Au<sub>5</sub>Zn<sub>3</sub> in No. 71 was studied in DFT-r2SCAN, where its distance to the convex hull equals 19 meV per atom, its E<sub>coh</sub> per atom equals 2.86 eV atom⁻¹, its electronic DOS g(E<sub>F</sub>) equals 0.27 per eV per atom, its bare electronic specific heat coefficient γ equals 5.12 mJ/(mol K²), its volumetric mass density equals 15.15 g/cc and its E<sub>form</sub> (SOC) equals -0.180 eV atom⁻¹.